CCu12O16P3 [P3m1, #156] by r2SCAN → unit cell volume 354.2 Å³, number of formula units Z 1
rhombohedral BiI3 [R-3] by r2SCAN+D4 → conventional cell volume (hexagonal axes, Z = 6) 1060 Å³
O5S3Sn4 [P1, #1] by MACE-MPA-0+D3(BJ) (machine-learned potential) → conventional cell volume 186.2 Å³, number of atoms in the cell 12
AgO3Ru [Pmmm, #47] by PBEsol → cell volume (Z = 1) 58.90 Å³
B2Fe5Sc2V [P4/mbm, #127] by r2SCAN → cell volume 237.8 Å³, number of formula units Z 2, volume per atom 11.89 Å³
Si2CGe [Cm] by PET-MAD-S 1.6 (machine-learned potential) → unit cell volume (Z = 6) 361.8 Å³
GeHfY [P4/nmm, #129] by r2SCAN → unit-cell volume 136.9 Å³, number of formula units Z 2
La5Sb3 [P63/mcm] by r2SCAN → volume of the unit cell (Z = 2) 530.7 Å³, volume per atom 33.17 Å³
ThAs (thorium monoarsenide) [Fm-3m, #225] by r2SCAN → conventional cell volume (8 atoms) 217.4 Å³, volume per atom 27.17 Å³
Cs3Cu3P2 [R-3m, #166] by r2SCAN → volume of the conventional unit cell (hexagonal axes) 692.9 Å³, number of formula units Z 3
Ga4P3Sb [Amm2] by LDA → unit cell volume 345.0 Å³, number of formula units Z 2
LiRhSe2 [R-3m, #166] by PET-OMAD-S (machine-learned potential) → unit cell volume (hexagonal axes) 212.2 Å³, number of atoms in the cell 12, volume per atom 17.68 Å³